Simulation summary

PdBiSb in F-43m was studied in r2SCAN+rVV10, where its E$_{hull}$ equals 57 meV atom⁻¹, its E$_{coh}$ equals 3.50 eV per atom, its Fermi-level density of states equals 0.27 per eV per atom, its Sommerfeld parameter γ from the bare DOS at E$_{F}$ equals 1.92 mJ/(mol K²), its mass per unit volume equals 9.79 g cm⁻³ and its ΔE$_{f}$ with SOC equals -0.189 eV per atom.
SrCaIr$_{2}$Fe$_{2}$Si$_{4}$ in C222 (keeping the SrCaIr$_{2}$Fe$_{2}$Ge$_{4}$ lattice) was studied in PBEsol+DMFT, where its coefficient of the T-linear term in the electronic heat capacity equals 22.55 mJ/(mol K²).
indium aluminum tin zinc oxide glass (Al/(In+Al+Sn+Zn) = 0.35, Sn/(In+Al+Sn+Zn) = 0.11, Zn/(In+Al+Sn+Zn) = 0.08) was studied in r2SCAN+rVV10 (remark: a learned potential made the glass), where its vibrational entropy (300 K) equals 2.31 k_B per atom and its zero-point energy per atom equals 71.7 meV atom⁻¹.
Within DFT-r2SCAN, Rb2PtRh2S4 in Fmmm is found to have an E$_{hull}$ of 48 meV atom⁻¹, an E$_{coh}$ of 4.14 eV per atom, a Fermi-level density of states of 0.29 per eV per atom, a Sommerfeld parameter γ from the bare DOS at E$_{F}$ of 6.21 mJ/(mol K²), a mass per unit volume of 5.32 g cm⁻³ and a ΔE$_{f}$ with SOC of -0.811 eV per atom.
Within PBEsol+DMFT, LaFeC in P4/nmm is found to have a coefficient of the T-linear term in the electronic heat capacity of 10.137 mJ/(mol K²).
Mg5Ag4Al in P4/mmm was studied in DFT-r2SCAN, where its E$_{hull}$ equals 33 meV atom⁻¹, its E$_{coh}$ equals 2.52 eV per atom, its Fermi-level density of states equals 0.32 per eV per atom, its Sommerfeld parameter γ from the bare DOS at E$_{F}$ equals 7.5 mJ/(mol K²) and its mass per unit volume equals 5.29 g cm⁻³.
SrAu$_{5}$In in I$\bar{4}$m2 was studied in DFT-r2SCAN, where its E$_{hull}$ equals 0.0 meV atom⁻¹, its E$_{coh}$ equals 3.53 eV per atom, its Fermi-level density of states equals 0.26 per eV per atom, its Sommerfeld parameter γ from the bare DOS at E$_{F}$ equals 4.27 mJ/(mol K²), its mass per unit volume equals 13.57 g cm⁻³ and its ΔE$_{f}$ with SOC equals -0.483 eV per atom.
Fe-Co-P glass (21 at.% Co and 20 at.% P, balance Fe) was studied in DFT-r2SCAN (remark: a learned potential made the glass), where its vibrational entropy (300 K) equals 3.38 k_B per atom and its zero-point energy per atom equals 40.2 meV atom⁻¹.